We ran DFT-r2SCAN on LiDyTi₂O₆ (Pmc2₁) and found that its ΔH_f is -3.39 eV atom⁻¹. When RbSbSe (Pnma) is calculated with optB86b-vdW, the ΔH_f is -0.65 eV atom⁻¹. When ScNbN₂ (P6₃/mmc) is calculated with DFT (LDA), the ΔH_f is -2.06 eV atom⁻¹. We ran r²SCAN+D4 on Au₂BrCl (I4₁md) and found that its ΔH_f is -0.21 eV atom⁻¹.